We ran HSE06 + SOC on p-type transport in SrHfGeO5 (C2/c) and found that its thermoelectric power at 900 K and a carrier density of 1e+18 cm⁻³ is 780 μV K⁻¹, its thermoelectric power at 900 K and a carrier density of 1e+19 cm⁻³ is 581 μV K⁻¹, its thermoelectric power at 900 K and a carrier density of 1e+20 cm⁻³ is 383 μV K⁻¹ and its thermoelectric power at 900 K and a carrier density of 1e+21 cm⁻³ is 186 μV K⁻¹.
When p-type transport in Sc2Ti2O7 (C2/m) is calculated with HSE06 + SOC, the thermoelectric power at 900 K and a carrier density of 1e+18 cm⁻³ is 841 μV K⁻¹, the thermoelectric power at 900 K and a carrier density of 1e+19 cm⁻³ is 642 μV K⁻¹, the thermoelectric power at 900 K and a carrier density of 1e+20 cm⁻³ is 444 μV K⁻¹ and the thermoelectric power at 900 K and a carrier density of 1e+21 cm⁻³ is 250 μV K⁻¹.
We ran HSE06 + SOC on p-type transport in Ba3Si2P4 (C2/c) and found that its thermoelectric power at 900 K and a carrier density of 1e+18 cm⁻³ is 677 μV K⁻¹, its thermoelectric power at 900 K and a carrier density of 1e+19 cm⁻³ is 502 μV K⁻¹, its thermoelectric power at 900 K and a carrier density of 1e+20 cm⁻³ is 305 μV K⁻¹ and its thermoelectric power at 900 K and a carrier density of 1e+21 cm⁻³ is 117 μV K⁻¹.
We ran r2SCAN + SOC on p-type transport in KCuThS3 (Cmcm) and found that its thermoelectric power at 900 K and a carrier density of 1e+18 cm⁻³ is 812 μV K⁻¹, its thermoelectric power at 900 K and a carrier density of 1e+19 cm⁻³ is 614 μV K⁻¹, its thermoelectric power at 900 K and a carrier density of 1e+20 cm⁻³ is 416 μV K⁻¹ and its thermoelectric power at 900 K and a carrier density of 1e+21 cm⁻³ is 225 μV K⁻¹.
When p-type transport in zinc perrhenate (P-3m1) is calculated with r2SCAN + SOC, the thermoelectric power at 900 K and a carrier density of 1e+18 cm⁻³ is 870 μV K⁻¹, the thermoelectric power at 900 K and a carrier density of 1e+19 cm⁻³ is 671 μV K⁻¹, the thermoelectric power at 900 K and a carrier density of 1e+20 cm⁻³ is 473 μV K⁻¹ and the thermoelectric power at 900 K and a carrier density of 1e+21 cm⁻³ is 275 μV K⁻¹.
We ran r2SCAN + SOC on p-type transport in Ba2LuBiO6 (R-3) and found that its thermoelectric power at 900 K and a carrier density of 1e+18 cm⁻³ is 838 μV K⁻¹, its thermoelectric power at 900 K and a carrier density of 1e+19 cm⁻³ is 640 μV K⁻¹, its thermoelectric power at 900 K and a carrier density of 1e+20 cm⁻³ is 442 μV K⁻¹ and its thermoelectric power at 900 K and a carrier density of 1e+21 cm⁻³ is 243 μV K⁻¹.
When holes in Zn2Si2SbAs3 (C2) is calculated with HSE06 + SOC, the thermoelectric power at 900 K and a carrier density of 1e+18 cm⁻³ is 618 μV K⁻¹, the thermoelectric power at 900 K and a carrier density of 1e+19 cm⁻³ is 422 μV K⁻¹, the thermoelectric power at 900 K and a carrier density of 1e+20 cm⁻³ is 240 μV K⁻¹ and the thermoelectric power at 900 K and a carrier density of 1e+21 cm⁻³ is 110 μV K⁻¹.
When electrons in the conduction band of BiRe2O6 (C2/c) is calculated with HSE06 + SOC, the thermoelectric power at 900 K and a carrier density of 1e+18 cm⁻³ is -8 μV K⁻¹, the thermoelectric power at 900 K and a carrier density of 1e+19 cm⁻³ is -8 μV K⁻¹, the thermoelectric power at 900 K and a carrier density of 1e+20 cm⁻³ is -7 μV K⁻¹ and the thermoelectric power at 900 K and a carrier density of 1e+21 cm⁻³ is -1 μV K⁻¹.
We ran r2SCAN + SOC on holes in Sb2SeS2 (R-3m) (remark: The undoped crystal's own electrons and holes change the coefficient by 10 μV/K or more up to 10¹⁸ per cm³ at 600 K and up to 10¹⁹ at 900 K, and the second set's often at heavier doping and lower temperature too. Those values, of which some even have their sign reversed, hang on the gap, and on giving electrons and holes the same relaxation time. r2SCAN usually makes a gap too narrow. HSE06 gives these bands a gap of 0.76 eV) and found that its thermoelectric power at 900 K and a carrier density of 1e+19 cm⁻³ is 347 μV K⁻¹, its thermoelectric power at 900 K and a carrier density of 1e+20 cm⁻³ is 352 μV K⁻¹ and its thermoelectric power at 900 K and a carrier density of 1e+21 cm⁻³ is 167 μV K⁻¹.
When p-type transport in Al7BN8 (Cm) is calculated with r2SCAN + SOC, the thermoelectric power at 900 K and a carrier density of 1e+18 cm⁻³ is 783 μV K⁻¹, the thermoelectric power at 900 K and a carrier density of 1e+19 cm⁻³ is 585 μV K⁻¹, the thermoelectric power at 900 K and a carrier density of 1e+20 cm⁻³ is 390 μV K⁻¹ and the thermoelectric power at 900 K and a carrier density of 1e+21 cm⁻³ is 214 μV K⁻¹.
We ran HSE06 + SOC on p-type transport in Ag3SbS4 (I-42m) and found that its thermoelectric power at 900 K and a carrier density of 1e+18 cm⁻³ is 757 μV K⁻¹, its thermoelectric power at 900 K and a carrier density of 1e+19 cm⁻³ is 576 μV K⁻¹, its thermoelectric power at 900 K and a carrier density of 1e+20 cm⁻³ is 378 μV K⁻¹ and its thermoelectric power at 900 K and a carrier density of 1e+21 cm⁻³ is 189 μV K⁻¹.
We ran r2SCAN + SOC on holes in BaAg2SiTe2Se2 (C2) (remark: The undoped crystal's own electrons and holes change the coefficient by 10 μV/K or more up to 10¹⁸ per cm³ at 600 K and up to 10¹⁹ at 900 K, and the second set's often at heavier doping and lower temperature too. Those values hang on the gap, and on giving electrons and holes the same relaxation time. r2SCAN usually makes a gap too narrow. HSE06 gives these bands a gap of 0.93 eV) and found that its thermoelectric power at 900 K and a carrier density of 1e+18 cm⁻³ is 185 μV K⁻¹, its thermoelectric power at 900 K and a carrier density of 1e+19 cm⁻³ is 308 μV K⁻¹ and its thermoelectric power at 900 K and a carrier density of 1e+20 cm⁻³ is 144 μV K⁻¹.
When electrons in the conduction band of Zn3Ti2O7 (Cmc2_1) is calculated with r2SCAN + SOC, the thermoelectric power at 900 K and a carrier density of 1e+18 cm⁻³ is -856 μV K⁻¹, the thermoelectric power at 900 K and a carrier density of 1e+19 cm⁻³ is -658 μV K⁻¹, the thermoelectric power at 900 K and a carrier density of 1e+20 cm⁻³ is -460 μV K⁻¹ and the thermoelectric power at 900 K and a carrier density of 1e+21 cm⁻³ is -264 μV K⁻¹.
We ran HSE06 + SOC on electrons in the conduction band of BaMg4Si3 (P4/mmm) and found that its thermoelectric power at 900 K and a carrier density of 1e+18 cm⁻³ is 44 μV K⁻¹, its thermoelectric power at 900 K and a carrier density of 1e+19 cm⁻³ is 42 μV K⁻¹, its thermoelectric power at 900 K and a carrier density of 1e+20 cm⁻³ is 23 μV K⁻¹ and its thermoelectric power at 900 K and a carrier density of 1e+21 cm⁻³ is -53 μV K⁻¹.
We ran r2SCAN + SOC on electrons in the conduction band of CsNa3P4O12·4H2O (Imm2) and found that its thermoelectric power at 900 K and a carrier density of 1e+18 cm⁻³ is -557 μV K⁻¹, its thermoelectric power at 900 K and a carrier density of 1e+19 cm⁻³ is -360 μV K⁻¹ and its thermoelectric power at 900 K and a carrier density of 1e+20 cm⁻³ is -174 μV K⁻¹.
When electrons in the conduction band of HgZnTe2 (Pmn2_1) is calculated with HSE06 + SOC, the thermoelectric power at 900 K and a carrier density of 1e+18 cm⁻³ is -310 μV K⁻¹ and the thermoelectric power at 900 K and a carrier density of 1e+19 cm⁻³ is -144 μV K⁻¹.
When p-type transport in Ag2ZnSnTe3S (Cm) is calculated with r2SCAN + SOC (remark: The undoped crystal's own electrons and holes change the coefficient by 10 μV/K or more up to 10¹⁹ per cm³ at 300 K, up to 10²⁰ at 600 K and up to 10²⁰ at 900 K, and the second set's often at heavier doping and lower temperature too. Those values, of which some even have their sign reversed, hang on the gap, and on giving electrons and holes the same relaxation time. r2SCAN usually makes a gap too narrow. HSE06 gives these bands a gap of 0.39 eV), the thermoelectric power at 900 K and a carrier density of 1e+18 cm⁻³ is -29 μV K⁻¹, the thermoelectric power at 900 K and a carrier density of 1e+19 cm⁻³ is -4 μV K⁻¹, the thermoelectric power at 900 K and a carrier density of 1e+20 cm⁻³ is 166 μV K⁻¹ and the thermoelectric power at 900 K and a carrier density of 1e+21 cm⁻³ is 114 μV K⁻¹.
We ran HSE06 + SOC on p-type transport in Mg2TeSe (Cm) and found that its thermoelectric power at 900 K and a carrier density of 1e+18 cm⁻³ is 697 μV K⁻¹, its thermoelectric power at 900 K and a carrier density of 1e+19 cm⁻³ is 498 μV K⁻¹, its thermoelectric power at 900 K and a carrier density of 1e+20 cm⁻³ is 300 μV K⁻¹ and its thermoelectric power at 900 K and a carrier density of 1e+21 cm⁻³ is 110 μV K⁻¹.
We ran r2SCAN + SOC on electrons in the conduction band of CaAg2SiTe4 (I-42m) and found that its thermoelectric power at 900 K and a carrier density of 1e+18 cm⁻³ is -672 μV K⁻¹, its thermoelectric power at 900 K and a carrier density of 1e+19 cm⁻³ is -475 μV K⁻¹, its thermoelectric power at 900 K and a carrier density of 1e+20 cm⁻³ is -282 μV K⁻¹ and its thermoelectric power at 900 K and a carrier density of 1e+21 cm⁻³ is -110 μV K⁻¹.
We ran r2SCAN + SOC on electrons in Ba2HoSbO6 (Fm-3m) and found that its thermoelectric power at 900 K and a carrier density of 1e+18 cm⁻³ is -552 μV K⁻¹, its thermoelectric power at 900 K and a carrier density of 1e+19 cm⁻³ is -357 μV K⁻¹, its thermoelectric power at 900 K and a carrier density of 1e+20 cm⁻³ is -193 μV K⁻¹ and its thermoelectric power at 900 K and a carrier density of 1e+21 cm⁻³ is -100 μV K⁻¹.
When electrons in the conduction band of tetragonal hafnia is calculated with r2SCAN + SOC, the thermoelectric power at 900 K and a carrier density of 1e+18 cm⁻³ is -725 μV K⁻¹, the thermoelectric power at 900 K and a carrier density of 1e+19 cm⁻³ is -527 μV K⁻¹, the thermoelectric power at 900 K and a carrier density of 1e+20 cm⁻³ is -334 μV K⁻¹ and the thermoelectric power at 900 K and a carrier density of 1e+21 cm⁻³ is -174 μV K⁻¹.
When electrons in the conduction band of Ag2GeS3 (Imm2) is calculated with HSE06 + SOC, the thermoelectric power at 900 K and a carrier density of 1e+18 cm⁻³ is -431 μV K⁻¹, the thermoelectric power at 900 K and a carrier density of 1e+19 cm⁻³ is -297 μV K⁻¹ and the thermoelectric power at 900 K and a carrier density of 1e+20 cm⁻³ is -170 μV K⁻¹.
We ran r2SCAN + SOC on p-type transport in BaAgAuSe2 (Cmme) (remark: The undoped crystal's own electrons and holes change the coefficient by 10 μV/K or more up to 10¹⁸ per cm³ at 900 K, and the second set's often at heavier doping and lower temperature too. Those values hang on the gap, and on giving electrons and holes the same relaxation time. r2SCAN usually makes a gap too narrow. HSE06 gives these bands a gap of 1.26 eV) and found that its thermoelectric power at 900 K and a carrier density of 1e+18 cm⁻³ is 422 μV K⁻¹, its thermoelectric power at 900 K and a carrier density of 1e+19 cm⁻³ is 351 μV K⁻¹, its thermoelectric power at 900 K and a carrier density of 1e+20 cm⁻³ is 172 μV K⁻¹ and its thermoelectric power at 900 K and a carrier density of 1e+21 cm⁻³ is 67 μV K⁻¹.
When electrons in the conduction band of magnesium hexafluorostannate (R-3) is calculated with r2SCAN + SOC, the thermoelectric power at 900 K and a carrier density of 1e+18 cm⁻³ is -586 μV K⁻¹, the thermoelectric power at 900 K and a carrier density of 1e+19 cm⁻³ is -388 μV K⁻¹, the thermoelectric power at 900 K and a carrier density of 1e+20 cm⁻³ is -199 μV K⁻¹ and the thermoelectric power at 900 K and a carrier density of 1e+21 cm⁻³ is -62 μV K⁻¹.
When p-type transport in CaBiO(CO3)F (Pcca) is calculated with HSE06 + SOC (remark: The holes are so heavy that they may hop rather than move in bands, which the calculation assumes), the thermoelectric power at 900 K and a carrier density of 1e+18 cm⁻³ is 845 μV K⁻¹, the thermoelectric power at 900 K and a carrier density of 1e+19 cm⁻³ is 647 μV K⁻¹, the thermoelectric power at 900 K and a carrier density of 1e+20 cm⁻³ is 448 μV K⁻¹ and the thermoelectric power at 900 K and a carrier density of 1e+21 cm⁻³ is 247 μV K⁻¹.
When holes in Sn2SeS3 (Cm) is calculated with HSE06 + SOC, the thermoelectric power at 900 K and a carrier density of 1e+18 cm⁻³ is 753 μV K⁻¹, the thermoelectric power at 900 K and a carrier density of 1e+19 cm⁻³ is 554 μV K⁻¹, the thermoelectric power at 900 K and a carrier density of 1e+20 cm⁻³ is 358 μV K⁻¹ and the thermoelectric power at 900 K and a carrier density of 1e+21 cm⁻³ is 174 μV K⁻¹.
When electrons in the conduction band of K2SiP2 (Ibam) is calculated with r2SCAN + SOC, the thermoelectric power at 900 K and a carrier density of 1e+18 cm⁻³ is -689 μV K⁻¹, the thermoelectric power at 900 K and a carrier density of 1e+19 cm⁻³ is -491 μV K⁻¹, the thermoelectric power at 900 K and a carrier density of 1e+20 cm⁻³ is -297 μV K⁻¹ and the thermoelectric power at 900 K and a carrier density of 1e+21 cm⁻³ is -135 μV K⁻¹.
When electrons in Ag2CdSiSe3S (Cm) is calculated with r2SCAN + SOC, the thermoelectric power at 900 K and a carrier density of 1e+18 cm⁻³ is -400 μV K⁻¹, the thermoelectric power at 900 K and a carrier density of 1e+19 cm⁻³ is -217 μV K⁻¹ and the thermoelectric power at 900 K and a carrier density of 1e+20 cm⁻³ is -80 μV K⁻¹.
When p-type transport in Ag8Te3Se (P1) is calculated with HSE06 + SOC, the thermoelectric power at 900 K and a carrier density of 1e+18 cm⁻³ is -113 μV K⁻¹, the thermoelectric power at 900 K and a carrier density of 1e+19 cm⁻³ is 368 μV K⁻¹, the thermoelectric power at 900 K and a carrier density of 1e+20 cm⁻³ is 273 μV K⁻¹ and the thermoelectric power at 900 K and a carrier density of 1e+21 cm⁻³ is 98 μV K⁻¹.
We ran r2SCAN + SOC on p-type transport in Lu3ScO6 (R-3) (remark: The holes are so heavy that they may hop rather than move in bands, which the calculation assumes) and found that its thermoelectric power at 900 K and a carrier density of 1e+18 cm⁻³ is 867 μV K⁻¹, its thermoelectric power at 900 K and a carrier density of 1e+19 cm⁻³ is 668 μV K⁻¹, its thermoelectric power at 900 K and a carrier density of 1e+20 cm⁻³ is 470 μV K⁻¹ and its thermoelectric power at 900 K and a carrier density of 1e+21 cm⁻³ is 273 μV K⁻¹.
When p-type transport in ilmenite-type magnesium metagermanate (R-3) is calculated with r2SCAN + SOC, the thermoelectric power at 900 K and a carrier density of 1e+18 cm⁻³ is 912 μV K⁻¹, the thermoelectric power at 900 K and a carrier density of 1e+19 cm⁻³ is 714 μV K⁻¹, the thermoelectric power at 900 K and a carrier density of 1e+20 cm⁻³ is 516 μV K⁻¹ and the thermoelectric power at 900 K and a carrier density of 1e+21 cm⁻³ is 319 μV K⁻¹.
We ran r2SCAN + SOC on p-type transport in Ba4Ti3O10 (I4/mmm) and found that its thermoelectric power at 900 K and a carrier density of 1e+18 cm⁻³ is 842 μV K⁻¹, its thermoelectric power at 900 K and a carrier density of 1e+19 cm⁻³ is 644 μV K⁻¹, its thermoelectric power at 900 K and a carrier density of 1e+20 cm⁻³ is 446 μV K⁻¹ and its thermoelectric power at 900 K and a carrier density of 1e+21 cm⁻³ is 251 μV K⁻¹.